Computed values

MS2 gives trigonal Co2SiZn2 (space group P-3m1) a unit-cell volume of 62.75 Å³ and a number of formula units Z of 1. rev-vdW-DF2 gives trigonal S2Se4Ta2Zr (space group P3m1) a unit cell volume (Z = 1) of 204.6 Å³. DFT (PBEsol) predicts that orthorhombic Br3Cs4Cu (space group Cmmm) has a cell volume of 747.5 Å³ and a number of atoms in the cell of 16. DFT (PBE) gives rhombohedral NaO2Rh (space group R-3m) a cell volume (hexagonal axes) of 165.5 Å³ and a number of atoms in the cell of 12.